{"formula": "Mg2TaB4", "sg": "R-3m", "xc": "DFT-r2SCAN", "E_f [eV atom⁻¹]": -0.4}
{"formula": "monoclinic YAgSn2Se4", "sg": "P2/m", "case": "holes", "xc": "r2SCAN with spin–orbit coupling", "remark": "The undoped crystal's own electrons and holes change the coefficient by 10 μV/K or more up to 10¹⁸ per cm³ at 600 K and up to 10¹⁹ at 900 K, and the second set's often at heavier doping and lower temperature too. Those values hang on the gap, and on giving electrons and holes the same relaxation time. r2SCAN usually makes a gap too narrow. HSE06 gives these bands a gap of 0.90 eV", "Seebeck coefficient at 900 K and a carrier concentration of 1e+18 cm⁻³ [μV K⁻¹]": 164, "Seebeck coefficient at 900 K and a carrier concentration of 1e+19 cm⁻³ [μV K⁻¹]": 408, "Seebeck coefficient at 900 K and a carrier concentration of 1e+20 cm⁻³ [μV K⁻¹]": 288, "Seebeck coefficient at 900 K and a carrier concentration of 1e+21 cm⁻³ [μV K⁻¹]": 109}
{"formula": "hexagonal Laves phase PuOs2", "xc": "DFT-r2SCAN", "magnitude of the spin contribution to the plutonium magnetic moment in the presence of SOC [μB]": 4.35, "spin contribution to the total magnetic moment with SOC [μB per formula unit]": 3.88}
{"formula": "ZrVRh6", "sg": "P4/mmm", "xc": "DFT-r2SCAN", "main component Vzz of the EFG tensor at Zr [×10²¹ V/m²]": 0.35, "asymmetry parameter η of the Zr EFG tensor": 0.00, "absolute value of eQV_zz/h at the zirconium nucleus [MHz]": 1.50, "highest-frequency Zr NQR line [MHz]": 0.449, "main component Vzz of the EFG tensor at V [×10²¹ V/m²]": -0.31, "asymmetry parameter η of the V EFG tensor": 0.00}
{"formula": "hexagonal Cs12O3Cl5", "sg": "P-62m", "xc": "r2SCAN+rVV10", "E_f [eV atom⁻¹]": -1.7}
{"formula": "MgHg2Cd2Se5", "sg": "I-4m2", "case": "(1110) surface, ending in MgHg2Cd2Se5 over MgHg2Cd2Se5", "xc": "r2SCAN+rVV10", "Δz of surface Cd (positive away from the slab center) [angstrom]": -0.54, "Δz of surface Hg (positive away from the slab center) [angstrom]": -0.58, "Δz of surface Mg (positive away from the slab center) [angstrom]": -0.49}
{"formula": "monoclinic PdGeSeS2", "sg": "C2/m", "case": "antimony dopant on a germanium site", "xc": "r2SCAN+rVV10 with HSE06 band edges", "emission FWHM at 300 K for hole capture in charge state 0 [eV]": 0.33}
{"formula": "tetragonal Cu2Zn", "sg": "I41/amd", "xc": "DFT-r2SCAN", "reflectance (λ = 450 nm) [%]": 44, "reflectance (λ = 550 nm) [%]": 77, "reflectance (λ = 633 nm) [%]": 92, "reflectance (λ = 650 nm) [%]": 93}